DFT results

formula & symmetry & functional & result \\
\hline
CsCu2PdCl8 & C2/m & r2SCAN+rVV10 & cell volume V (Z = 2) 613.7 Å³ \\
Sr4N2I & R-3m & r2SCAN+rVV10 & cell volume V (hexagonal axes, Z = 3) 588.2 Å³ \\
YFe2Si2 & I4/mmm & DFT (r2SCAN) & cell volume V (10 atoms) 156.0 Å³; volume per atom 15.60 Å³ \\
Rb2GeBr6 & Fm-3m & HSE06+D3 & cell volume V 1097 Å³; number of atoms in the cell 36; volume per atom 30.46 Å³ \\